Simulation summary

Within RPBE, hcp Sr is found to have a unit-cell volume (2 atoms) of 118.0 Å³.